First-principles data

crystal; space group; theory; magnitude of the Ta spin magnetic moment with spin-orbit coupling [μB]; magnitude of the Cr spin magnetic moment with spin-orbit coupling [μB]; magnitude of the Mn spin magnetic moment with spin-orbit coupling [μB]; total spin moment M_spin with spin–orbit coupling (SOC) [μB per formula unit]
GaMnCrTa; F-43m, cubic; r²SCAN; 0.40; 2.45; 1.00; 3.00